Calculated properties

1. tetragonal Li3Pd2H4 (I4/mmm): DFT (r2SCAN) density ρ 5.01 g/cm3, formation energy ΔEcp relative to the most competing phases 75 meV atom⁻¹, cohesive energy Ec 2.83 eV per atom, D(EF) 0.13 per eV per atom
2. Li3Ag(NO3)4 (R32): r2SCAN shifted to the HSE06 gap no(589 nm) 1.87, refractive index along the c axis at 589 nm 1.48